First-principles data

At the HSE06 hybrid DFT level, interstitial hydrogen in bismuth titanium oxide Bi₂Ti₂O₇ (space group C2/m) shows an ε(+/-) − E_v of 3.14 eV and an E_c − ε(+/-) of 0.71 eV.
According to r2SCAN shifted to the HSE06 gap, the potassium beryllium oxide K₄BeO₃ (space group P1̄) has an energy at which direct absorption first reaches 1 per micrometre of 3.92 eV, a calculated E_onset − E_g of 0.43 eV, an energy at which direct absorption first reaches 10 per micrometre of 5.68 eV, an optical absorption coefficient for vertical transitions at a wavelength of 589 nm of 0.00 per μm and an ideal solar cell efficiency for a 0.5 μm thick absorber with direct absorption only of 0.1 %.
According to r2SCAN meta-GGA, intermetallic HfTiFe₃Ga (space group R3m) has a total magnetic moment per atom of 0.67 μB per atom.
At the r2SCAN+rVV10 level, a self-trapped electron in ScSbTe3 (space group Pnma) (remark: no self-trapped carrier was found) shows a stabilisation energy of the self-trapped state of 0.00 eV.
According to r2SCAN meta-GGA, the hafnium niobium oxide HfNb₄O₈ (space group Cmce) has an E_f of -2.83 eV atom⁻¹.
At the r2SCAN meta-GGA level, intermetallic MgNb₂Rh₃Bi₃ (space group Cc) shows a hole eff. mass (7° from c) of 1.1 m0, a m*_h,b of 5.7 m0 and a hole effective mass at 7° from the normal to the bc plane of 7.7 m0.
At the HSE06 hybrid DFT level, intermetallic Zr₄NiCu (space group P4/mmm) shows an E_f of -0.19 eV atom⁻¹.
At the MACE-MPA-0 (machine-learned potential) level, Sr2CaSe3 (space group P-3m1) shows a bulk modulus B of 45 GPa.